First-principles data

With PET-OMAD-S (machine-learned potential), we obtain for AlV (Cmcm, orthorhombic) a unit cell volume of 112.2 Å³, a number of atoms in the cell of 8 and a volume per atom of 14.02 Å³.
With optPBE-vdW, we obtain for Mg2PbI6 (C2/m) a unit cell volume of 706.3 Å³, a number of atoms in the cell of 18 and a volume per atom of 39.24 Å³.
With mBEEF, we obtain for InGaAl2Sb4 (Cm) a cell volume of 489.4 Å³ and a number of atoms in the cell of 16.
Calculations on Mo₂SSe₃ (P3̄m1, trigonal) with PBE+D3(BJ) yield a volume of the conventional unit cell of 229.2 Å³ and a number of atoms in the cell of 12.
With rVV10, we obtain for TiZrSe₂S₄ (Pm, monoclinic) a conventional cell volume (8 atoms) of 170.7 Å³.
Calculations on RuTiSi (Pnma, orthorhombic) with LDA yield a volume of the conventional unit cell (Z = 4) of 166.5 Å³ and a volume per atom of 13.88 Å³.
Calculations on Be₂CuBS₄ (Pmn2₁, orthorhombic) with GGA-PBE yield a volume of the conventional unit cell of 230.9 Å³ and a number of atoms in the cell of 16.
With PET-MAD-S 1.6 (machine-learned potential), we obtain for SnPtRhSc (I4̄m2, tetragonal) a volume of the unit cell (8 atoms) of 135.6 Å³.
Calculations on Cs5HF4 (C2/m) with r²SCAN yield a unit cell volume (20 atoms) of 559.1 Å³.
Calculations on omega-Ta (P6/mmm) with r²SCAN yield a volume of the unit cell of 55.37 Å³ and a number of atoms in the cell of 3.
With r2SCAN+rVV10, we obtain for C₁₅H₁₁Br₂MnN₃ (C2/c, monoclinic) a unit cell volume of 1434 Å³, a number of atoms in the cell of 128 and a volume per atom of 11.20 Å³.
Calculations on La4Hf3O12 (R-3) with r²SCAN yield a cell volume V (hexagonal axes, Z = 3) of 773.0 Å³.
With CHGNet 0.3.0+D3(BJ) (machine-learned potential), we obtain for Ga₂PAs (Cm, monoclinic) a unit-cell volume of 510.0 Å³, a number of formula units Z of 6 and a volume per atom of 21.25 Å³.
Calculations on CoNbBaAs₂ (I4̄m2, tetragonal) with r²SCAN yield a cell volume of 220.8 Å³, a number of formula units Z of 2 and a volume per atom of 22.08 Å³.
Calculations on CaMn2Bi2 (P21/m) with r2SCAN+rVV10 yield a cell volume V (Z = 2) of 259.7 Å³ and a volume per atom of 25.97 Å³.
Calculations on AlBr₂ (C2/m, monoclinic) with r2SCAN+D3(BJ) (remark: doubtful: it relaxed to a cell whose proportions differ from the given one's by over 8%) yield a volume of the unit cell (12 atoms) of 386.0 Å³.
Calculations on MoRb₄S₄ (P4̄3m, cubic) with GGA-PBEsol yield a cell volume V of 288.2 Å³, a number of atoms in the cell of 9 and a volume per atom of 32.02 Å³.
Calculations on TlSe-type InKS₂ (I4/mcm, tetragonal) with GGA-PBE yield a unit cell volume (16 atoms) of 428.0 Å³ and a volume per atom of 26.75 Å³.
Calculations on VAu2 (Cmcm) with PET-OMat-S (machine-learned potential) yield a volume of the unit cell of 201.0 Å³ and a number of atoms in the cell of 12.
Calculations on CsRbMgMnF6 (Pmmm) with SevenNet-0+D3(BJ) (machine-learned potential) yield a cell volume V (10 atoms) of 152.9 Å³.
With PET-OMat-S (machine-learned potential), we obtain for InCo₂Y₂ (P4/mbm, tetragonal) a unit cell volume (10 atoms) of 200.0 Å³ and a volume per atom of 20.00 Å³.
With r²SCAN, we obtain for WMgSiN₄ (I4̄, tetragonal) a unit cell volume of 187.3 Å³, a number of formula units Z of 2 and a volume per atom of 13.38 Å³.
Calculations on L10 AuFe with r²SCAN yield a unit cell volume of 30.12 Å³ and a number of formula units Z of 1.
With PET-OMAD-S (machine-learned potential), we obtain for Ca₆LiNaN₂ (P6̄m2, hexagonal) a unit-cell volume of 281.4 Å³ and a number of atoms in the cell of 10.